HfTiNb (space group C2/m) | r2SCAN | color coordinate L* 78 | CIELAB a* 2 | yellowness (b*) 3 | CIELAB chroma 3